Formula  Symmetry  Theory  Result
CsBrO3  R3m  r²SCAN  electron mass (in the ab plane) 1.1 m_e; electron mass (along c) 1.0 m_e
RaLiP  Pnma  r2SCAN+rVV10  electron mass (along c) 0.44 m_e; electron mass (along a) 0.51 m_e; electron mass (along b) 0.56 m_e
ThCdNa2S4  P2/m  r²SCAN  electron mass (along [101]) 0.70 m_e; electron mass (along b) 0.77 m_e; electron mass (at 3° from [10−1]) 7.5 m_e
Ta3P6TeO24  R3  r²SCAN  electron mass (in the ab plane) 4.6 m_e; electron mass (along c) 5.5 m_e
C7H6AgN5  P21/c  r2SCAN+rVV10  electron mass (normal to the bc plane) 0.91 m_e; electron mass (along c) 1.6 m_e; electron mass (along b) 5.3 m_e
C6H6CdN8O4  C2/c  r2SCAN+rVV10  electron mass (at 8° from the normal to the bc plane) 12 m_e; electron mass (along b) 28 m_e; electron mass (at 8° from c) 48 m_e
Mo2CrAgO8  P-3m1  r2SCAN+U  electron mass (in the ab plane) 1.6 m_e; electron mass (along c) 29 m_e
TaAg7S6  Cm  r²SCAN  electron mass (at 9° from a) 0.26 m_e; electron mass (along b) 0.31 m_e; electron mass (at 9° from the normal to the ab plane) 0.37 m_e
ThCsSe2Cl  P21/m  r2SCAN+rVV10  electron mass (along b) 0.56 m_e; electron mass (along c) 0.91 m_e
BiHoBr6  C2  r2SCAN+rVV10  electron mass (at 6° from [101]) 1.4 m_e; electron mass (along b) 2.9 m_e; electron mass (at 9° from [10−1]) 4.9 m_e
La2Ni2O5  P42/m  r2SCAN+U  electron mass (in the ab plane) 3.0 m_e; electron mass (along c) 2.0 m_e
SnCrMnO6  P42nm  r2SCAN+U  electron mass (in the ab plane) 11 m_e
Na4U3NpN8  R-3m  r²SCAN  electron mass (in the ab plane) 20 m_e; electron mass (along c) 28 m_e
K3EuSi3O10H2  Pnma  r²SCAN  electron mass (along a) 6.6 m_e; electron mass (along c) 15 m_e
CdPuF5  C2/c  r²SCAN  electron mass (along c) 7.7 m_e
GdRb2CsF6  C2/m  r²SCAN  electron mass (at 15° from a) 0.52 m_e; electron mass (along b) 0.53 m_e; electron mass (at 15° from the normal to the ab plane) 0.60 m_e
Mn3Sc3Se8  R-3m  r²SCAN  electron mass (in the ab plane) 1.7 m_e; electron mass (along c) 0.92 m_e
thenardite (anhydrous sodium sulfate)  Fddd  r²SCAN  electron mass (along b) 0.53 m_e; electron mass (along a) 0.53 m_e; electron mass (along c) 0.54 m_e
Pb3VBr2Cl6  C2/m  r2SCAN+U+rVV10  electron mass (at 16° from [10−1]) 0.78 m_e; electron mass (along b) 1.1 m_e; electron mass (at 27° from [101]) 1.9 m_e
pseudowollastonite (CaSiO3)  C2/c  r²SCAN  electron mass (at 5° from c) 0.50 m_e; electron mass (across that direction) 0.49 m_e
NaCmMo2O8  I-4  r²SCAN  electron mass (in the ab plane) 1.6 m_e; electron mass (along c) 26 m_e
RhLiI4  C2/m  r2SCAN+rVV10  electron mass (along b) 0.45 m_e; electron mass (at 18° from a) 2.7 m_e; electron mass (at 18° from the normal to the ab plane) 6.2 m_e
Tm2GeI2  R-3m  r2SCAN+rVV10  electron mass (in the ab plane) 0.24 m_e; electron mass (along c) 9.5 m_e
PuPdO4  P21/c  r²SCAN  electron mass (along c) 1.9 m_e; electron mass (along b) 2.8 m_e; electron mass (normal to the bc plane) 42 m_e
C8H4ClN2OTl  P21/c  r2SCAN+rVV10  electron mass (along a) 3.7 m_e; electron mass (along b) 10 m_e
CuCd2TeO6  C2/m  r²SCAN  electron mass (along b) 0.74 m_e; electron mass (at 11° from the normal to the ab plane) 0.92 m_e; electron mass (at 11° from a) 1.2 m_e
C10H13O11Pr  P-1  r2SCAN+rVV10  electron mass (at 15° from [011]) 1.6 m_e; electron mass (at 11° from [01−1]) 2.2 m_e; electron mass (at 8° from the normal to the bc plane) 12 m_e
Tm2CaS4  Pnma  r²SCAN  electron mass (along b) 0.27 m_e; electron mass (along a) 0.57 m_e; electron mass (along c) 1.1 m_e
sodium orthostannate  P-1  r²SCAN  electron mass (at 10° from c) 0.41 m_e; electron mass (at 13° from [1−10]) 0.43 m_e; electron mass (at 28° from [11−1]) 0.44 m_e
C4H10AuO2PSe2  Iba2  r2SCAN+rVV10  electron mass (along c) 2.5 m_e; electron mass (along a) 5.5 m_e
Sc2CBr2  R-3m  r2SCAN+rVV10  electron mass (in the ab plane) 0.45 m_e; electron mass (along c) 8.7 m_e
IrPSeS3  C2/m  r2SCAN+rVV10  electron mass (along b) 0.66 m_e; electron mass (at 17° from a) 0.77 m_e; electron mass (at 17° from the normal to the ab plane) 2.3 m_e